Task: estimate the PBEsol+DMFT result for titanium monosulfide (TiS) in P6̄m2, hexagonal (+2.25% shear strain between [1-100] and [0001]).
Answer: electronic specific heat coefficient 0.846 mJ/(mol K²)

Task: estimate the PBEsol+DMFT result for MgLa₃Ru in Pm3̄m, cubic (-0.5% biaxial strain in the (001) plane).
Answer: electronic specific heat coefficient 8.110 mJ/(mol K²)

Task: estimate the PBEsol+DMFT result for LuIrCoIn in F4̄3m, cubic.
Answer: electronic specific heat coefficient 5.204 mJ/(mol K²)

Task: estimate the PBEsol+DMFT result for CoPt₇Ge₄ in Pm, monoclinic.
Answer: electronic specific heat coefficient 10.32 mJ/(mol K²)

Q: What does PBEsol+DMFT give for HfVSi in Fmmm, orthorhombic?
A: The electronic specific heat coefficient is 4.446 mJ/(mol K²).

Q: What does PBEsol+DMFT give for NbFeCoSi in F4̄3m, cubic?
A: The electronic specific heat coefficient is 34.732 mJ/(mol K²).

Task: estimate the PBEsol+DMFT result for MgNbCo4Ga2 in P4/mmm.
Answer: electronic specific heat coefficient 32.296 mJ/(mol K²)

Task: estimate the PBEsol+DMFT result for ReMoSe₄ in Cmmm, orthorhombic.
Answer: electronic specific heat coefficient 9.666 mJ/(mol K²)

Q: What does PBEsol+DMFT give for Ru₂In₃Pb in Fmmm, orthorhombic?
A: The electronic specific heat coefficient is 8.448 mJ/(mol K²).

Q: What does PBEsol+DMFT give for IrCoAl₂ in P4/mmm, tetragonal?
A: The electronic specific heat coefficient is 4.884 mJ/(mol K²).

Q: What does PBEsol+DMFT give for NbWIr₆ in P6̄m2, hexagonal (1 + 1 superlattice)?
A: The electronic specific heat coefficient is 8.280 mJ/(mol K²).

Q: What does PBEsol+DMFT give for the (110) facet of V₃Mn₂Co in P4/mmm, tetragonal (4.0 Å film)?
A: The electronic specific heat coefficient is 19.602 mJ/(mol K²).